First-principles data

DFT-PBE gives orthorhombic HfTa₂B₄ in Immm a calculated band gap of 0.00 eV. DD-r²SCANH with spin-orbit coupling gives orthorhombic CsAuO in Cmcm a calculated band gap of 3.24 eV. DFT-PBE gives trigonal Sc₂InN₃ in P3̄m1 a calculated band gap of 1.03 eV. DFT-PBE predicts that hexagonal YIrSi in P6₃/mmc has a calculated band gap of 0.00 eV. In the lab, YIrSi (Pnma) shows a band gap of 0 eV (a metal, no gap).